r²SCAN with spin–orbit coupling run on Nd2Pt2O7 (Fd-3m), holes (remark: The undoped crystal's own electrons and holes change the coefficient by 10 μV/K or more up to 10¹⁸ per cm³ at 900 K, and the second set's often at heavier doping and lower temperature too. Those values hang on the gap, and on giving electrons and holes the same relaxation time. r2SCAN usually makes a gap too narrow. In the DFT code and without spin-orbit coupling, HSE06 gives these bands a gap of 2.67 eV; The holes are so heavy that they may hop rather than move in bands, which the calculation assumes) finished: thermopower at room temperature for a doping level of 1e+18 cm⁻³ = 777 μV K⁻¹, thermopower at room temperature for a doping level of 1e+19 cm⁻³ = 579 μV K⁻¹, thermopower at room temperature for a doping level of 1e+20 cm⁻³ = 381 μV K⁻¹, thermopower at room temperature for a doping level of 1e+21 cm⁻³ = 190 μV K⁻¹
HSE06 with spin–orbit coupling run on CdSe (R3m), electrons finished: thermopower at room temperature for a doping level of 1e+18 cm⁻³ = -220 μV K⁻¹, thermopower at room temperature for a doping level of 1e+19 cm⁻³ = -75 μV K⁻¹
r²SCAN with spin–orbit coupling run on AlH₈N₄Rb (P4/n), n-type carriers finished: thermopower at room temperature for a doping level of 1e+18 cm⁻³ = -384 μV K⁻¹, thermopower at room temperature for a doping level of 1e+19 cm⁻³ = -196 μV K⁻¹, thermopower at room temperature for a doping level of 1e+20 cm⁻³ = -60 μV K⁻¹
r²SCAN with spin–orbit coupling run on As₂CaO₈Sr₂ (R-3m), free holes finished: thermopower at room temperature for a doping level of 1e+18 cm⁻³ = 722 μV K⁻¹, thermopower at room temperature for a doping level of 1e+19 cm⁻³ = 524 μV K⁻¹, thermopower at room temperature for a doping level of 1e+20 cm⁻³ = 328 μV K⁻¹, thermopower at room temperature for a doping level of 1e+21 cm⁻³ = 152 μV K⁻¹
HSE06 with spin–orbit coupling run on BaAgInF6 (P312), electrons finished: thermopower at room temperature for a doping level of 1e+18 cm⁻³ = -423 μV K⁻¹, thermopower at room temperature for a doping level of 1e+19 cm⁻³ = -231 μV K⁻¹, thermopower at room temperature for a doping level of 1e+20 cm⁻³ = -78 μV K⁻¹
HSE06 with spin–orbit coupling run on BaNiC₂ (barium nickel carbide) (Amm2), free holes finished: thermopower at room temperature for a doping level of 1e+18 cm⁻³ = 481 μV K⁻¹, thermopower at room temperature for a doping level of 1e+19 cm⁻³ = 288 μV K⁻¹, thermopower at room temperature for a doping level of 1e+20 cm⁻³ = 127 μV K⁻¹, thermopower at room temperature for a doping level of 1e+21 cm⁻³ = 51 μV K⁻¹
r²SCAN with spin–orbit coupling run on LuBiO₃ (lutetium bismuth oxide) (R3c), n-type carriers finished: thermopower at room temperature for a doping level of 1e+18 cm⁻³ = -558 μV K⁻¹, thermopower at room temperature for a doping level of 1e+19 cm⁻³ = -361 μV K⁻¹, thermopower at room temperature for a doping level of 1e+20 cm⁻³ = -177 μV K⁻¹, thermopower at room temperature for a doping level of 1e+21 cm⁻³ = -56 μV K⁻¹
DFT-HSE06 run on Bi2(SeO3)3 (P21/c), electrons finished: thermopower at room temperature for a doping level of 1e+18 cm⁻³ = -626 μV K⁻¹, thermopower at room temperature for a doping level of 1e+19 cm⁻³ = -428 μV K⁻¹, thermopower at room temperature for a doping level of 1e+20 cm⁻³ = -232 μV K⁻¹
HSE06 with spin–orbit coupling run on CASN (CaAlSiN₃) (P2₁), n-type carriers finished: thermopower at room temperature for a doping level of 1e+18 cm⁻³ = -515 μV K⁻¹, thermopower at room temperature for a doping level of 1e+19 cm⁻³ = -319 μV K⁻¹, thermopower at room temperature for a doping level of 1e+20 cm⁻³ = -138 μV K⁻¹, thermopower at room temperature for a doping level of 1e+21 cm⁻³ = -33 μV K⁻¹
HSE06 with spin–orbit coupling run on lithium hexafluoroplatinate(IV) (Li₂PtF₆) (P4₂/mnm), n-type carriers finished: thermopower at room temperature for a doping level of 1e+18 cm⁻³ = -779 μV K⁻¹, thermopower at room temperature for a doping level of 1e+19 cm⁻³ = -581 μV K⁻¹, thermopower at room temperature for a doping level of 1e+20 cm⁻³ = -382 μV K⁻¹, thermopower at room temperature for a doping level of 1e+21 cm⁻³ = -182 μV K⁻¹
r²SCAN with spin–orbit coupling run on 6H-cadmium iodide (P-3m1), free holes finished: thermopower at room temperature for a doping level of 1e+18 cm⁻³ = 525 μV K⁻¹, thermopower at room temperature for a doping level of 1e+19 cm⁻³ = 333 μV K⁻¹, thermopower at room temperature for a doping level of 1e+20 cm⁻³ = 186 μV K⁻¹, thermopower at room temperature for a doping level of 1e+21 cm⁻³ = 95 μV K⁻¹
r²SCAN with spin–orbit coupling run on Cd₄ZnS₅ (cadmium zinc sulfide) (R3m), n-type carriers finished: thermopower at room temperature for a doping level of 1e+18 cm⁻³ = -265 μV K⁻¹, thermopower at room temperature for a doping level of 1e+19 cm⁻³ = -102 μV K⁻¹, thermopower at room temperature for a doping level of 1e+20 cm⁻³ = -29 μV K⁻¹
r²SCAN with spin–orbit coupling run on Ga₂MgS₂Se₂ (R-3m), n-type carriers finished: thermopower at room temperature for a doping level of 1e+18 cm⁻³ = -280 μV K⁻¹, thermopower at room temperature for a doping level of 1e+19 cm⁻³ = -112 μV K⁻¹, thermopower at room temperature for a doping level of 1e+20 cm⁻³ = -35 μV K⁻¹
HSE06 with spin–orbit coupling run on Ag₂CdSnSe₄ (silver cadmium tin selenide) (I-42m), free holes finished: thermopower at room temperature for a doping level of 1e+18 cm⁻³ = 435 μV K⁻¹, thermopower at room temperature for a doping level of 1e+19 cm⁻³ = 260 μV K⁻¹, thermopower at room temperature for a doping level of 1e+20 cm⁻³ = 135 μV K⁻¹, thermopower at room temperature for a doping level of 1e+21 cm⁻³ = 55 μV K⁻¹
r²SCAN with spin–orbit coupling run on Ag₃InGa₂Se₆ (silver indium gallium selenide) (I-4), free holes (remark: The undoped crystal's own electrons and holes change the coefficient by 10 μV/K or more up to 10¹⁹ per cm³ at 900 K, and the second set's often at heavier doping and lower temperature too. Those values, of which some even have their sign reversed, hang on the gap, and on giving electrons and holes the same relaxation time. r2SCAN usually makes a gap too narrow. HSE06 gives these bands a gap of 1.21 eV) finished: thermopower at room temperature for a doping level of 1e+18 cm⁻³ = 450 μV K⁻¹, thermopower at room temperature for a doping level of 1e+19 cm⁻³ = 264 μV K⁻¹, thermopower at room temperature for a doping level of 1e+20 cm⁻³ = 126 μV K⁻¹, thermopower at room temperature for a doping level of 1e+21 cm⁻³ = 54 μV K⁻¹
r²SCAN with spin–orbit coupling run on CsYbBr3 (Pm-3m), holes (remark: The undoped crystal's own electrons and holes change the coefficient by 10 μV/K or more up to 10¹⁸ per cm³ at 300 K, up to 10²⁰ at 600 K and up to 10²¹ at 900 K, and the second set's often at heavier doping and lower temperature too. Those values, of which some even have their sign reversed, hang on the gap, and on giving electrons and holes the same relaxation time. r2SCAN usually makes a gap too narrow. HSE06 gives these bands a gap of 2.36 eV; The holes are so heavy that they may hop rather than move in bands, which the calculation assumes) finished: thermopower at room temperature for a doping level of 1e+18 cm⁻³ = 744 μV K⁻¹, thermopower at room temperature for a doping level of 1e+19 cm⁻³ = 657 μV K⁻¹, thermopower at room temperature for a doping level of 1e+20 cm⁻³ = 460 μV K⁻¹, thermopower at room temperature for a doping level of 1e+21 cm⁻³ = 263 μV K⁻¹
r²SCAN with spin–orbit coupling run on monoclinic indium monoselenide, free holes finished: thermopower at room temperature for a doping level of 1e+18 cm⁻³ = 442 μV K⁻¹, thermopower at room temperature for a doping level of 1e+19 cm⁻³ = 250 μV K⁻¹, thermopower at room temperature for a doping level of 1e+20 cm⁻³ = 96 μV K⁻¹, thermopower at room temperature for a doping level of 1e+21 cm⁻³ = 41 μV K⁻¹
r²SCAN with spin–orbit coupling run on F₅OSn₂ (C2/m), free holes finished: thermopower at room temperature for a doping level of 1e+18 cm⁻³ = 714 μV K⁻¹, thermopower at room temperature for a doping level of 1e+19 cm⁻³ = 516 μV K⁻¹, thermopower at room temperature for a doping level of 1e+20 cm⁻³ = 319 μV K⁻¹, thermopower at room temperature for a doping level of 1e+21 cm⁻³ = 129 μV K⁻¹
HSE06 with spin–orbit coupling run on Ba₃Sc₂S₆ (barium scandium sulfide) (I4/mmm), free holes finished: thermopower at room temperature for a doping level of 1e+18 cm⁻³ = 479 μV K⁻¹, thermopower at room temperature for a doping level of 1e+19 cm⁻³ = 280 μV K⁻¹, thermopower at room temperature for a doping level of 1e+20 cm⁻³ = 92 μV K⁻¹, thermopower at room temperature for a doping level of 1e+21 cm⁻³ = 25 μV K⁻¹
HSE06 with spin–orbit coupling run on Mg₃WO₆ (magnesium tungsten oxide) (P2₁/c), n-type carriers finished: thermopower at room temperature for a doping level of 1e+18 cm⁻³ = -622 μV K⁻¹, thermopower at room temperature for a doping level of 1e+19 cm⁻³ = -424 μV K⁻¹, thermopower at room temperature for a doping level of 1e+20 cm⁻³ = -236 μV K⁻¹, thermopower at room temperature for a doping level of 1e+21 cm⁻³ = -95 μV K⁻¹
r²SCAN with spin–orbit coupling run on Ba₃Si₄ (barium silicide) (P4₂/mnm), free holes (remark: The undoped crystal's own electrons and holes change the coefficient by 10 μV/K or more up to 10¹⁹ per cm³ at 300 K, up to 10²⁰ at 600 K and up to 10²¹ at 900 K, and the second set's often at heavier doping and lower temperature too. Those values, of which some even have their sign reversed, hang on the gap, and on giving electrons and holes the same relaxation time. r2SCAN usually makes a gap too narrow. HSE06 gives these bands a gap of 0.33 eV) finished: thermopower at room temperature for a doping level of 1e+18 cm⁻³ = -45 μV K⁻¹, thermopower at room temperature for a doping level of 1e+19 cm⁻³ = 143 μV K⁻¹, thermopower at room temperature for a doping level of 1e+20 cm⁻³ = 220 μV K⁻¹, thermopower at room temperature for a doping level of 1e+21 cm⁻³ = 73 μV K⁻¹
HSE06 with spin–orbit coupling run on BaSrMgAs2 (Cmc21), electrons finished: thermopower at room temperature for a doping level of 1e+18 cm⁻³ = -390 μV K⁻¹, thermopower at room temperature for a doping level of 1e+19 cm⁻³ = -201 μV K⁻¹, thermopower at room temperature for a doping level of 1e+20 cm⁻³ = -63 μV K⁻¹
HSE06 with spin–orbit coupling run on Bi2GeSe4 (R3m), holes finished: thermopower at room temperature for a doping level of 1e+18 cm⁻³ = 68 μV K⁻¹, thermopower at room temperature for a doping level of 1e+19 cm⁻³ = 129 μV K⁻¹, thermopower at room temperature for a doping level of 1e+20 cm⁻³ = 91 μV K⁻¹, thermopower at room temperature for a doping level of 1e+21 cm⁻³ = 25 μV K⁻¹
r²SCAN with spin–orbit coupling run on YIr₄B₄ (yttrium iridium boride) (P4₂/n), free holes (remark: The undoped crystal's own electrons and holes change the coefficient by 10 μV/K or more up to 10²¹ per cm³ at 300 K, up to 10²¹ at 600 K and up to 10²¹ at 900 K, and the second set's often at heavier doping and lower temperature too. Those values hang on the overlap, and on giving electrons and holes the same relaxation time. r2SCAN can close a real gap. HSE06 gives these bands no gap) finished: thermopower at room temperature for a doping level of 1e+18 cm⁻³ = 9 μV K⁻¹, thermopower at room temperature for a doping level of 1e+19 cm⁻³ = 9 μV K⁻¹, thermopower at room temperature for a doping level of 1e+20 cm⁻³ = 8 μV K⁻¹, thermopower at room temperature for a doping level of 1e+21 cm⁻³ = 0 μV K⁻¹